With DFT-r2SCAN, we obtain for the 99Ru Mössbauer spectrum of Ni2Ru3Ir6 (P-1) a ⟨δ⟩ relative to Ru metal of -0.11 mm/s.
With DFT-r2SCAN, we obtain for Ru-99 Moessbauer spectrometry of tetragonal Ru5NbHf4 (P4/mmm, tetragonal) a ⟨δ⟩ relative to Ru metal of -0.08 mm/s.